Simulation summary

r²SCAN gives La3Fe2Ru4 in P-1 a V/N of 18.6 A^3/atom.
r²SCAN predicts that Rh2PtSn in P4/mmm has a Rh–Pt nearest-neighbor distance of 2.78 Å and a Rh–Sn nearest-neighbor distance of 2.78 Å.
PBEsol gives Mg2Pb2P3As in C2 (remark: without LO-TO splitting) a highest-frequency Γ mode without LO–TO splitting of 351 cm⁻¹.
LDA predicts that the (110) surface of monoclinic HfO2 in P21/c (7.2 Å film) (remark: doubtful: it includes the strain energy of another functional's geometry) has an E_surf of 1.63 J/m².
PBEsol gives Heusler FeCo2Ge a DOS near E_F (about ±0.4 eV) of 1.142 states/eV per atom, a spin polarization near the Fermi level of -66.67 %, a shear modulus (VRH average) of 70.33 GPa, a Young's modulus (Voigt–Reuss–Hill average) of 189.6 GPa, a c11 of 248.2 GPa and a c12 of 188.1 GPa.
r²SCAN predicts that Zr2Pd9Sb in P4/mmm has an enthalpy of formation of -0.69 eV per atom.
r²SCAN gives Y6NiIn2 in P-62m a V/N of 27.8 A^3/atom.
r²SCAN+rVV10 gives MnFeGa2 in I4/mmm a computed electronic band gap of 0.00 eV.
r²SCAN+rVV10 gives TlCdAsTe3 in P21/m a per-atom electron population of the occupied As(4s) states of 1.9, a band center ε_4s − E_VBM of occupied As states of -10.34 eV, a per-atom electron population of the occupied As(4p) states of 3.0, a band center ε_4p − E_VBM of occupied As states of -3.68 eV, a per-atom electron population of the occupied Te(5s) states of 1.8 and a band center ε_5s − E_VBM of occupied Te states of -10.62 eV.
r²SCAN gives BaNiZr2N4 in Cmcm a Ni NQCC (absolute value) of 10.4 MHz, a highest NQR transition frequency for Ni of 5.44 MHz, an EFG V_zz (Zr) of 2.81 ×10²¹ V/m², a η_Q(Zr) of 0.39, a Zr NQCC (absolute value) of 12.0 MHz and a highest NQR transition frequency for Zr of 3.49 MHz.
r²SCAN + spin-orbit coupling predicts that mobile electrons in Sr2MgGe2O7 in P-421m has a Seebeck coefficient S at T = 300 K and doping concentration 1e+18 cm⁻³ of -384 μV K⁻¹, a Seebeck coefficient S at T = 300 K and doping concentration 1e+19 cm⁻³ of -195 μV K⁻¹ and a Seebeck coefficient S at T = 300 K and doping concentration 1e+20 cm⁻³ of -59 μV K⁻¹.
r²SCAN+rVV10 gives WN(0001)/BaAgSb(0001) (remark: this method failed a lab check: work of separation) a work of interfacial separation of 1.73 J/m².